Computed values

Al6 Nb1 (C2/m, no. 12) by r2SCAN meta-GGA -> DOS within ~0.2 eV of E_F 0.457 states/eV per atom
Hf1 In1 Ti1 (P4/nmm, no. 129), constrained to the ScHfIn lattice by DFT (PBEsol) -> DOS within ~0.2 eV of E_F 1.077 states/eV per atom
Ag1 Au1 Cu2 Sn2 (I4mm, no. 107), under +1.8% shear between [110] and [001] by r2SCAN+SOC -> DOS within ~0.2 eV of E_F 0.301 states/eV per atom
Nb1 Se4 Ti1 (Cmmm, no. 65) by HSE12 -> DOS within ~0.2 eV of E_F 0.342 states/eV per atom